- Sr2MgSe3 (Immm), on the lattice of Ca2MgSe3: revM06 computed smallest direct gap 4.944 eV, median energy of the optical transitions 8.851 eV